Simulation summary

formula & symmetry & case & theory & remark & result \\
\hline
HfS2Se4Sn2 & C2/m, #12 & - & rVV10 & without LO-TO splitting & top zone-centre optical mode 278 cm-1 \\
CsFeCl4 & Pnma & - & HSE06 & - & optical dielectric constant 2.76; refractive index (RI) 1.66; birefringence Δn 0.004; sub-bandgap reflectance 0.062; electronic part of the polarisability (αel) 16.7 Å³ per formula unit \\
MgAgAs-type LuPtSb & - & evaluated at temperature T = 600 K & r2SCAN & - & phonon thermal conductivity 3.7 W/(m K); isotope-pure lattice thermal conductivity (LTC) 3.7 W/(m K); polycrystalline lattice thermal conductivity (100 nm grain size) 2.7 W/(m K); lattice heat diffusivity 2.0 mm²/s; volumetric heat capacity at constant volume 1.80 MJ/(m³ K); heat-capacity-weighted relative anharmonic linewidth (% of phonon frequency) 1.6 \\
Ti2InSi & P4/mmm & - & HSE12s & - & N(E) within ~0.2 eV of EF 0.301 states/eV per atom; average Fermi velocity 6.046 10⁵ m/s \\
C23H32N4 & P1, #1 & - & r2SCAN+rVV10 shifted to the HSE06 gap & - & static index of refraction (electronic only) 1.77; optical dielectric constant 3.12; real refractive index (589 nm) 1.82; birefringence Δn at long wavelengths 0.161; birefringence value (Δn) at λ = 589 nm 0.183; V-number 17 \\
B6GaO18ScSr6 & R-3, #148 & - & r2SCAN & - & electron band mass 45.00 m0 \\
CoFe8 & R-3, #148 & - & r2SCAN & - & volume per atom 11.6 Å³/atom \\
AlFO4Se & C2/c, #15 & - & r2SCAN + SOC & - & valence-band spin-splitting energy 0.00 meV; spin-splitting parameter α of the valence band 0.00 eV Å; spin-orbit-induced spin splitting in the conduction band 0.00 meV; linear spin-splitting coefficient of the conduction band 0.00 eV Å \\
tetragonal BaHfN2 (001)/cubic GaAs (110), lattice match 2 & - & - & r2SCAN+rVV10 & - & W_sep 0.408 J/m^2; shortest interatomic distance across the interface 3.46 angstrom; interface dipole -1.95 eV \\
stannite Ag2CdGeSe4 & I-42m & Co on Ge's site, in the growth that favours it most & r2SCAN+rVV10 with HSE06 band edges & - & midgap formation energy 1.33 eV \\
La2Zr2O5Se2 & I4/mmm & (001) surface, ending in Se over La & r2SCAN & - & specific surface energy 0.26 J/m^2 \\
vanadium monoxide & Pmmn, #59 & start: r²SCAN & G0W0 from r2SCAN & - & QP gap Eg from r2SCAN-based G0W0 2.34 eV; smallest same-spin direct gap from G0W0 on top of r²SCAN 2.69 eV; splitting between majority- and minority-spin conduction band minima in r²SCAN-based G0W0 0.00 eV; spin splitting ΔE_VBM (G₀W₀/r²SCAN) 0.00 eV \\
ordered AgGaTe1.5S0.5 & C2, #5 & p-type transport & r2SCAN + SOC & The undoped crystal's own electrons and holes change the coefficient by 10 μV/K or more up to 10¹⁸ per cm³ at 900 K, and the second set's often at heavier doping and lower temperature too. Those values hang on the gap, and on giving electrons and holes the same relaxation time. r2SCAN usually makes a gap too narrow. HSE06 gives these bands a gap of 1.32 eV & largest ratio of power factor to scattering time at 300 K with a thermopower of at least 100 μV/K in magnitude 4.7 ×10¹⁰ W/(m K² s) \\
La4SbTe3 & Cmmm & - & r2SCAN+rVV10 & - & reflectivity (450 nm) 26 %; reflectivity (550 nm) 21 %; reflectivity (633 nm) 21 %; reflectivity (650 nm) 20 % \\
LiVOsSi & F-43m & - & r2SCAN & - & ΔHf -0.52 eV per atom \\
CdCl2OPb & P21/c, #14 & - & r2SCAN & - & mean Pb Bader volume 25.5 Å3; mean Cd Bader volume 17.0 Å3; mean O Bader volume 13.7 Å3; mean Cl Bader volume 29.3 Å3 \\
MgO9P3 & Cc, #9 & - & r2SCAN and HSE06 & signs depend on the cell's orientation & e11 component of the piezoelectric stress tensor -0.34 C m⁻²; e12 component of the piezoelectric stress tensor -0.48 C m⁻²; e13 component of the piezoelectric stress tensor -0.11 C m⁻²; e15 component of the piezoelectric stress tensor 0.11 C m⁻²; e24 component of the piezoelectric stress tensor 0.03 C m⁻²; e26 component of the piezoelectric stress tensor 0.05 C m⁻² \\
Ge2LaRh2 & P4/nmm, #129 & - & r2SCAN & - & unscreened free-electron (Drude) plasma energy 4.07 eV; lowest bare plasma energy over all polarisations 2.27 eV; lowest plasmon energy 15.10 eV; Q_LSP (−ε′/ε″) at 633 nm 0.14; total solar absorptance of an opaque surface 43 %; T_vis of a 10 nm film 35 % \\
CaClO2Sb & Cmcm, #63 & - & r2SCAN & - & mean Ca Bader volume 12.9 Å3; mean Sb Bader volume 17.9 Å3; mean O Bader volume 13.5 Å3; mean Cl Bader volume 28.5 Å3 \\
In2N3Ti5 & R-3m, #166 & - & PBEsol & - & computed E_gap 0.00 eV \\
La2MgTiO6 & P21/c & - & PBEsol & - & computed E_gap 3.26 eV \\
H4Li2Rh & I4/mmm, #139 & - & r2SCAN & - & mean Li Bader volume 3.6 Å3; mean Rh Bader volume 19.0 Å3; mean H Bader volume 8.1 Å3 \\
MgCl2·12H2O & P21/c, #14 & - & HSE06 & - & computed minimum direct energy gap 6.96 eV; computed Eg (with SOC) 6.93 eV \\
As2O2S & C2, #5 & under biaxial strain of +1.5% in the (001) plane & GLLB-SC & - & electron band mass 0.96 m0 \\
O9Ti3V2 & C2/c, #15 & - & Boltzmann equation in r2SCAN+U & without scattering by spins & ratio of maximum to minimum directional lattice thermal conductivity at 300 K from the Boltzmann transport equation with r2SCAN+U 1.09; lattice thermal conductivity along the least conductive direction at 300 K (BTE, r2SCAN+U) 6.36 W/(m K); r2SCAN+U BTE lattice thermal conductivity κ_lat at 300 K, averaged over x, y and z 6.57 W/(m K) \\
Tl3Pm2AcTe6 & C2/m & - & r2SCAN+rVV10 & - & ΔHf -1.27 eV per atom \\
ordered Sr0.5Ca0.5NiIn2 & Amm2, #38 & - & r2SCAN & - & SC transition temperature (mu star = 0.10) 0.00 K; SC transition temperature (mu star = 0.16) 0.00 K \\
Cu3MoNi3Ru & Cm, #8 & - & vdW-DF & - & computed E_gap 0.00 eV \\
O6Sr3Y2 & I4/mmm, #139 & - & r2SCAN & - & formation energy relative to the convex hull 179 meV atom⁻¹; atomisation energy per atom 6.00 eV per atom; density 4.74 g/cm³ \\
AgLaMgTe3 & P21/m, #11 & - & r2SCAN+rVV10 & - & E(VB) − E(VB−1) 0.01 eV \\
ordered Ga0.8Al0.2P0.8As0.2 & I-4m2, #119 & - & r2SCAN & - & volume per atom 20.8 Å³/atom \\
dysprosium arsenate & I41/amd, #141 & electrons in the conduction band & r2SCAN + SOC & - & S (900 K, doping 1e+18 cm⁻³) -539 μV/K; S (900 K, doping 1e+19 cm⁻³) -342 μV/K; S (900 K, doping 1e+20 cm⁻³) -161 μV/K \\